Calculated properties

At the PET-OMat-S (machine-learned potential) level, GaAl$_{2}$As$_{2}$Sb (space group No. 119) shows a conventional cell volume (12 atoms) of 309.5 Å³ and a volume per atom of 25.79 Å³.
According to PET-OMat-S (machine-learned potential), SrPdSi (space group P213) has a conventional cell volume (Z = 4) of 285.4 Å³.
According to LDA, Ba2SrIn2 (space group P-3m1) has a conventional cell volume (5 atoms) of 193.3 Å³.
According to r2SCAN, Cu5RuO4 (space group P21/m) has a conventional cell volume of 939.2 Å³ and a number of atoms in the cell of 80.
At the PET-OMat-S (machine-learned potential) level, Li$_{3}$AcP$_{2}$ (space group No. 164) shows a conventional cell volume (6 atoms) of 114.1 Å³.
According to PET-OMat-S+D3(BJ) (machine-learned potential), W$_{2}$Se$_{3}$Te (space group No. 26) has a conventional cell volume (12 atoms) of 255.2 Å³.
According to r2SCAN+U, Li$_{4}$SnVO$_{6}$ (space group No. 5) has a conventional cell volume (24 atoms) of 222.7 Å³.
According to PET-OMAD-S (machine-learned potential), Ta4ZrNbW2Co4 (space group Amm2) has a conventional cell volume (Z = 2) of 359.1 Å³ and a volume per atom of 14.96 Å³.
At the r2SCAN level, PbScO2F (space group Imma) shows a conventional cell volume (20 atoms) of 278.4 Å³.
At the PBEsol level, tetragonal Tl2NaLaF6 (space group No. 87) shows a conventional cell volume (20 atoms) of 362.5 Å³.
According to r2SCAN+rVV10, Ag$_{16}$Zn$_{8}$Sn$_{7}$VTe$_{8}$S$_{24}$ (space group No. 8) has a conventional cell volume (Z = 2) of 3095 Å³.
According to r2SCAN, Ti$_{2}$Hg$_{4}$N (space group No. 164) has a conventional cell volume of 124.4 Å³ and a number of atoms in the cell of 7.
According to HSE06, Sc3Pd2Ni (space group P4/mmm) has a conventional cell volume of 103.5 Å³ and a number of atoms in the cell of 6.
At the r2SCAN level, ScZr$_{2}$Ni$_{4}$Ge$_{4}$ (space group No. 71) shows a conventional cell volume (Z = 2) of 330.0 Å³ and a volume per atom of 15.00 Å³.
At the LDA level, Sr$_{2}$SSe (space group No. 166) shows a conventional cell volume (hexagonal axes) of 329.9 Å³ and a number of atoms in the cell of 12.
At the PBEsol level, Rh$_{4}$CuAl$_{5}$ (space group No. 123) shows a conventional cell volume of 130.8 Å³, a number of atoms in the cell of 10 and a volume per atom of 13.08 Å³.
According to r2SCAN, Eu$_{2}$Sn (space group No. 194) has a conventional cell volume of 193.3 Å³ and a number of formula units Z of 2.
At the r2SCAN+rVV10 level, Ti$_{6}$Nb$_{3}$NiPd$_{2}$ (space group No. 65) shows a conventional cell volume of 381.8 Å³, a number of formula units Z of 2 and a volume per atom of 15.91 Å³.
According to GFN1-xTB (tight binding), PdNi3Si4 (space group Pm) (remark: doubtful: it relaxed to a cell whose proportions differ from the given one's by over 8%) has a conventional cell volume of 114.9 Å³ and a number of atoms in the cell of 8.
According to r2SCAN, Cu2GaAlSe4 (space group P2221) has a conventional cell volume of 347.4 Å³ and a number of atoms in the cell of 16.
According to LDA, Zn5SSe4 (space group I-4m2) has a conventional cell volume (20 atoms) of 423.4 Å³.
At the PET-OMAD-S+D3(BJ) (machine-learned potential) level, FeOCl-type zirconium nitride chloride shows a conventional cell volume (Z = 2) of 110.7 Å³.
According to PBE, Sc2InGaN4 (space group Fmmm) has a conventional cell volume of 740.5 Å³, a number of formula units Z of 8 and a volume per atom of 11.57 Å³.
According to r2SCAN, Eu$_{6}$Cu$_{22}$Cd (space group No. 225) has a conventional cell volume (116 atoms) of 1888 Å³.
According to r2SCAN+rVV10, Na(HF)$_{2}$F·H$_{2}$O (space group No. 2) has a conventional cell volume (Z = 2) of 164.0 Å³.
At the r2SCAN-L level, dicobalt nitride (space group No. 60) shows a conventional cell volume (12 atoms) of 108.3 Å³.
According to PBEsol, dysprosium orthoferrite (space group No. 62) has a conventional cell volume (20 atoms) of 218.6 Å³ and a volume per atom of 10.93 Å³.
At the PBE level, Ga4AlIn3As8 (space group R3m) shows a conventional cell volume (hexagonal axes) of 1247 Å³, a number of formula units Z of 3 and a volume per atom of 25.98 Å³.
According to r2SCAN, U$_{2}$Ti$_{3}$Si$_{4}$ (space group No. 14) has a conventional cell volume of 318.1 Å³ and a number of formula units Z of 2.
According to r2SCAN+D3, AgCu$_{2}$TaTe$_{4}$ (space group No. 111) has a conventional cell volume of 220.4 Å³ and a number of atoms in the cell of 8.
According to SevenNet-0 (machine-learned potential), barium hexafluoroiridate(IV) (space group No. 166) has a conventional cell volume (hexagonal axes) of 373.9 Å³ and a number of atoms in the cell of 24.
At the r2SCAN level, silica (space group No. 181) shows a conventional cell volume (Z = 3) of 122.8 Å³.